First-principles data

DFT (r2SCAN) predicts that trigonal Pb1 Se3 Te1 Zn3 (space group P3m1) (fixed CdZn₃Se₃Te cell) has a frequency of the lowest Γ-point optical mode (negative values denote imaginary frequencies) of -26.27 cm^-1.

SevenNet-0 (machine-learned potential) predicts that tetragonal Ge1 Sr1 Ti1 (space group P4/nmm) (fixed SrMnGe cell) has a frequency of the lowest Γ-point optical mode (negative values denote imaginary frequencies) of 56.79 cm^-1.

DFT (PBEsol) predicts that rhombohedral Mn2 Ru1 Ti2 (space group R3̄m) has a frequency of the lowest Γ-point optical mode (negative values denote imaginary frequencies) of 99.65 cm^-1.

DFT (r2SCAN) predicts that zinc-blende MgTe (sheared by +4.5% between the [001] and [110] axes) has a frequency of the lowest Γ-point optical mode (negative values denote imaginary frequencies) of 236.3 cm^-1, a mean clamped-ion dielectric constant of 4.968 and a long-wavelength index of refraction (isotropic average) of 2.229.

EAM (force field) gives monoclinic Co2 Ni7 Pt2 (space group C2/m) a frequency of the lowest Γ-point optical mode (negative values denote imaginary frequencies) of 76.37 cm^-1.

DFT (r2SCAN) predicts that hexagonal Al1 Hf1 Pt1 (space group P6₃/mmc) (fixed TiPtAl cell) has a frequency of the lowest Γ-point optical mode (negative values denote imaginary frequencies) of 94.42 cm^-1.

hybrid DFT (HSE06) gives hexagonal Ni2 Te1 Y2 (space group P6̄m2) a frequency of the lowest Γ-point optical mode (negative values denote imaginary frequencies) of 32.01 cm^-1.

DFT (LDA) gives tetragonal Cu1 P2 Si1 (space group P4̄m2) a frequency of the lowest Γ-point optical mode (negative values denote imaginary frequencies) of 128.1 cm^-1.

DFT (PBEsol) predicts that cubic Ba1 Si2 (space group P4₃32) (uniaxial strain ε = +0.5% along [001]) has a frequency of the lowest Γ-point optical mode (negative values denote imaginary frequencies) of 54.67 cm^-1.

DFT (r2SCAN) gives ilmenite-type ZnSiO₃ (space group R3̄) (at 5 GPa) a frequency of the lowest Γ-point optical mode (negative values denote imaginary frequencies) of 157.3 cm^-1, a mean clamped-ion dielectric constant of 3.513, a long-wavelength index of refraction (isotropic average) of 1.874 and a birefringence n_∥ − n_⊥ relative to the optic axis of 0.021. Experiment gives ZnSiO3 (amorphous) at ambient pressure a refractive index of 1.65 (at 589 nm).

BEEF-vdW predicts that trigonal Cu1 Pd2 Sn2 (space group P3̄m1) (fixed Pd₂AgSn₂ cell) has a frequency of the lowest Γ-point optical mode (negative values denote imaginary frequencies) of 53.15 cm^-1.

DFT (PBEsol) gives antiperovskite Ca₃AuN a frequency of the lowest Γ-point optical mode (negative values denote imaginary frequencies) of 72.13 cm^-1.

hybrid DFT (HSE06) gives orthorhombic ordered RhCd₀.₅Zn₁.₅ (space group Cmmm) a frequency of the lowest Γ-point optical mode (negative values denote imaginary frequencies) of 100.7 cm^-1.

DFT (PBEsol) gives rhombohedral ordered Ga₀.₅In₀.₅Bi (space group R3m) a frequency of the lowest Γ-point optical mode (negative values denote imaginary frequencies) of 24.18 cm^-1.

DFT (r2SCAN) predicts that Ga4PAsSb2 (space group P-4m2) (on the lattice of In4PAsSb2) (remark: doubtful) has a frequency of the lowest Γ-point optical mode (negative values denote imaginary frequencies) of 52.16 cm^-1.

SevenNet-l3i5 (machine-learned potential) gives monoclinic Bi1 Lu1 O4 (space group C2/c) a frequency of the lowest Γ-point optical mode (negative values denote imaginary frequencies) of 80.09 cm^-1.